First-principles data

Mo5Si3/GaN(10-10) interface by r²SCAN → areal energy density of the interface 2.16 J/m^2
V3B2/InGaP2(110) interface by r²SCAN → areal energy density of the interface 1.11 J/m^2
TiNi2Ga/Si(111) interface by r²SCAN → areal energy density of the interface -1.09 J/m^2
PtTe/GaP(100) interface by r²SCAN → areal energy density of the interface 0.82 J/m^2
WRh3/O-terminated diamond(100) interface by r²SCAN → areal energy density of the interface -0.24 J/m^2
Lu5Si3/Si(100) interface, with interfacial Mg by r²SCAN → areal energy density of the interface 0.84 J/m^2
NbB2 on AlGaAs2(001) by r²SCAN → areal energy density of the interface 1.43 J/m^2
Y3Si5 on Si(001) by r²SCAN → areal energy density of the interface 1.09 J/m^2